Calculated properties

gallium vanadium oxide Ga₂VO₄ (Imma) | r²SCAN+U (remark: without scattering by electrons or spins) | lattice thermal conductivity along a at 300 K by the Boltzmann equation in r2SCAN+U: 22.84 W/(m K) | lattice thermal conductivity along b at 300 K by the Boltzmann equation in r2SCAN+U: 22.97 W/(m K) | lattice thermal conductivity along c at 300 K by the Boltzmann equation in r2SCAN+U: 25.62 W/(m K) | lattice thermal conductivity in its best direction at 300 K by the Boltzmann equation in r2SCAN+U: 25.62 W/(m K) | mean lattice thermal conductivity with one isotope of each element at 300 K by the Boltzmann equation in r2SCAN+U: 24.02 W/(m K)
VSbO₅ (C2/c) | r²SCAN+U | lattice thermal conductivity along a at 300 K by the Boltzmann equation in r2SCAN+U: 3.89 W/(m K) | lattice thermal conductivity along b at 300 K by the Boltzmann equation in r2SCAN+U: 3.16 W/(m K) | lattice thermal conductivity along c at 300 K by the Boltzmann equation in r2SCAN+U: 5.38 W/(m K) | lattice thermal conductivity in its best direction at 300 K by the Boltzmann equation in r2SCAN+U: 5.78 W/(m K) | free path beyond which half of the heat is carried at 300 K by the Boltzmann equation in r2SCAN+U: 11.4 nm | mean lattice thermal conductivity with one isotope of each element at 300 K by the Boltzmann equation in r2SCAN+U: 4.28 W/(m K)
SrCaCu2O4 (P4/mmm) | r²SCAN+U (remark: without scattering by spins) | lattice thermal conductivity along a at 300 K by the Boltzmann equation in r2SCAN+U: 10.25 W/(m K) | lattice thermal conductivity along b at 300 K by the Boltzmann equation in r2SCAN+U: 10.25 W/(m K) | lattice thermal conductivity along c at 300 K by the Boltzmann equation in r2SCAN+U: 4.64 W/(m K) | lattice thermal conductivity in its best direction at 300 K by the Boltzmann equation in r2SCAN+U: 10.25 W/(m K) | mean lattice thermal conductivity with one isotope of each element at 300 K by the Boltzmann equation in r2SCAN+U: 8.47 W/(m K)